Calculated properties

Sc6SnGe2Te3 [C2/m, no. 12]
functional: DFT-r2SCAN
Re(ε) at 633 nm: 5.1
imaginary relative permittivity (2nk) at 633 nm: 14

Y6AlTe3Se2 [C2/m, no. 12]
functional: r²SCAN+rVV10
Re(ε) at 633 nm: 0.63
imaginary relative permittivity (2nk) at 633 nm: 7.6

Ti3PO [Cmcm]
functional: DFT-r2SCAN
Re(ε) at 633 nm: -1.1
imaginary relative permittivity (2nk) at 633 nm: 24

BaPdAuSb2 [P21/m]
functional: r²SCAN+rVV10
Re(ε) at 633 nm: -0.16
imaginary relative permittivity (2nk) at 633 nm: 11